Simulation summary

According to PBEsol+SOC, tetragonal Sc₂Ir₅P₂ in P4/mmm has an energy below which phonons contribute half of the electrical resistivity at 77 K of 15 meV. At the DFT-r2SCAN level, eta2-CuAl shows an energy below which phonons contribute half of the electrical resistivity at 77 K of 17 meV.